ZrAgCsTe$_3$ (P2$_1$/m) | r2SCAN+rVV10 | unit cell volume (Z = 2): 407.8 Å³